First-principles data

| formula | space group | theory | distance to the next valence band [eV] |
|---|---|---|---|
| calcium copper oxide (CaCu2O4) | #88 | r²SCAN | 0.05 |
| Ti2RhIrSb2 | Pm | r²SCAN | 0.00 |
| RbPbVO4 | P21/m | r²SCAN | 0.00 |
| LiAcOsH6 | P-6m2 | r²SCAN | 1.03 |
| Ca3Al2TiO8 | P21 | r²SCAN | 0.03 |
| TlLaSe2O6 | #15 | r²SCAN | 0.00 |
| potassium gallium germanide (KGaGe) | #187 | r²SCAN | 0.00 |
| AgPrBaSe2S | #63 | r²SCAN+rVV10 | 0.00 |